DFT results

Formula  Space group  System  Functional  Remark  Result
CsAgPS3  C2/m  -  r2SCAN+rVV10  -  E_hull 27 meV/atom; cohesive energy (E_coh) 3.51 eV per atom; density 3.73 g/cm3
M'-type YTaO₄  -  -2% biaxial strain in the (100) plane  PBEsol  -  lowest zone-centre optic mode frequency (negative when imaginary) 124.1 cm⁻¹; mean electronic dielectric constant ε_∞ 4.758; long-wavelength index of refraction (isotropic average) 2.181
C₁₄H₁₆N₂S₄  C2/c  -  r2SCAN+rVV10  -  dE_g/dP -165 meV/GPa; computed bandgap volume deformation potential α_V 1.97 eV; computed direct band gap deformation potential ∂E_g,dir/∂ln V 2.02 eV; bulk modulus B 12.0 GPa
Pd8AuSe2  Cm  -  r2SCAN  -  mean atomic volume 16 Å^3/atom
Nb2NiTe6  C2/m  -  r2SCAN+rVV10  -  imaginary dielectric function ε_2 (interband only) at 3 eV 12; imaginary dielectric function ε_2 (interband only) at 5 eV 9.3
CsTmZnSe₃  Cmcm  -  r2SCAN+rVV10  -  principal component of the electric field gradient at the cesium site 6.24 ×10²¹ V/m²; (V_xx − V_yy)/V_zz at the Cs site 0.40; magnitude of the Cs quadrupole coupling constant 0.518 MHz; max. NQR freq. (Cs) 0.109 MHz; principal component of the electric field gradient at the zinc site -3.66 ×10²¹ V/m²; (V_xx − V_yy)/V_zz at the Zn site 0.21
LiNbO3-type ZnGeO₃  -  O-site N, in the growth that favours it most  r2SCAN with HSE06 band edges  -  formation energy (charge 0, Fermi level at VBM) 2.74 eV; formation energy (charge -1, Fermi level at VBM) 4.97 eV
Nb₃Si  I4̄  -  r2SCAN  -  net spin moment 0.0 μB/atom
ordered SrCaSi₀.₅Ge₀.₅  Imma  -  PBE0  -  computed E_g 1.5 eV
CsLiSeO₄  F4̄3m  -  PBEsol  without LO-TO splitting  highest-frequency Γ mode without LO–TO splitting 886 cm⁻¹
amorphous lanthanum silicon oxynitride (Si/(La+Si) = 0.12, N/(N+O) = 0.18)  -  -  r2SCAN+rVV10  a learned potential made the glass  density 5.94 g/cm3
Li₂MgGeS₄  Pmn2₁  -  r2SCAN  -  principal component of the electric field gradient at the lithium site -0.042 ×10²¹ V/m²; (V_xx − V_yy)/V_zz at the Li site 0.76; magnitude of the Li quadrupole coupling constant 0.041 MHz; max. NQR freq. (Li) 0.022 MHz; principal component of the electric field gradient at the magnesium site 0.41 ×10²¹ V/m²; (V_xx − V_yy)/V_zz at the Mg site 0.00
W₅Mo₄  I4/mmm  at 5 GPa  r2SCAN  -  lowest zone-centre optic mode frequency (negative when imaginary) 123.0 cm⁻¹
Zn₁₃Al₁₆  I4̄3m  -  r2SCAN  -  average volume of zinc atoms by Bader partitioning 17.4 Å3; average volume of aluminum atoms by Bader partitioning 14.7 Å3
SrNiAuGa2  P4/nmm  -  r2SCAN  metallic, and in good metals electrons carry most of the heat  ratio of bulk modulus to shear modulus 3.38; longitudinal wave velocity 3.69 km s⁻¹; transverse wave speed c_T 1.70 km s⁻¹; average sound velocity 1.91 km s⁻¹; T_D 211 K; minimal lattice thermal conductivity (k_min) 0.54 W m⁻¹ K⁻¹
Sc5AsS4  Immm  -  r2SCAN  -  superconducting gap parameter Δ 0.54 meV; relative spread of SC gap values 71 %; superconducting London penetration depth 46 nm; coherence length 160 nm; phonon-enhanced Sommerfeld coefficient 18 mJ/(K² mol of formula units); DOS at E_F summed over both spin channels 0.47 per eV per atom
ordered ZnSe₀.₅Te₀.₅  Cm  (010) facet, 10.4 Å film  HSE06  -  surface energy σ 0.3 J/m2
α-KHoW₂O₈  -  at 300 K  r2SCAN  -  lattice thermal conductivity κ_L in the a direction 2.3 W m⁻¹ K⁻¹; lattice contribution to the b-axis thermal conductivity 2.1 W m⁻¹ K⁻¹; lattice thermal conductivity κ_l in the c direction 3.2 W m⁻¹ K⁻¹
ZrTi₂GaN  P4/mmm  -  r2SCAN  -  C11 287 GPa; C12 142 GPa; C13 69.3 GPa; C33 318 GPa; C44 45.8 GPa; C66 103 GPa
C₇H₁₄O₆  C2  -  r2SCAN+rVV10  -  E_hull 217 meV/atom; cohesive energy (E_coh) 4.36 eV per atom; density 1.58 g/cm3
Ca₃Au₄Ga₇  C2/m  -  r2SCAN  -  average volume of calcium atoms by Bader partitioning 13.6 Å3; average volume of gold atoms by Bader partitioning 26.9 Å3; average volume of gallium atoms by Bader partitioning 17.9 Å3
NiPdGe  P4/nmm  -  r2SCAN  -  bulk modulus B 177 GPa
C₂₀H₁₄CdO₁₀  P1̄  -  r2SCAN+SOC  -  bandgap (r2SCAN, SOC included) 2.79 eV
NaIn₅S₈  F4̄3m  (100) facet  r2SCAN+rVV10  may be polar  surface energy σ 0.5 J/m2
SrNi₂Ga₃  Cmcm  -  r2SCAN  -  magnitude of the Ni quadrupole coupling constant 7.06 MHz; max. NQR freq. (Ni) 3.65 MHz
TiAs₂S₆  R3  -  r2SCAN+D3(BJ)  -  computed smallest valence-to-conduction band gap at the same k-point 1.519 eV
Mg₂Ni₅ZnB₂  P4/mbm  -  r2SCAN  -  free-carrier plasma energy without interband screening 4.02 eV; smallest eigenvalue of the unscreened plasma frequency tensor 3.34 eV; lowest plasmon energy 14.59 eV; −ε_1/ε_2 at 633 nm 0.35; solar absorptance α_s (opaque) 38 %; luminous transmittance T_lum for a 10 nm thin film 30 %
CmAtO5  C2/c  -  r2SCAN  -  average QTAIM atomic volume of Cm 16.6 Å3; average volume of astatine atoms by Bader partitioning 12.1 Å3; average volume of oxygen atoms by Bader partitioning 16.1 Å3
C₁₂H₁₆N₂O₄  P2₁/c  -  r2SCAN+rVV10  -  principal component of the electric field gradient at the nitrogen site -6.71 ×10²¹ V/m²; (V_xx − V_yy)/V_zz at the N site 0.35; magnitude of the N quadrupole coupling constant 3.32 MHz; max. NQR freq. (N) 2.78 MHz
SmScO₃  Pnma  -  r2SCAN  -  bulk modulus B 177 GPa
ordered Sc₀.₂₅In₀.₅Al₀.₂₅N  Pmm2  -  DSH  -  computed E_g 2.4 eV
Co4Al3Si  P4/mmm  at 10 GPa  PBEsol+DMFT  -  largest local d moment surviving at long times in the paramagnet 0.226 μB; maximum short-time (τ = 0) d-shell moment 1.308 μB; quasiparticle mass enhancement 1.447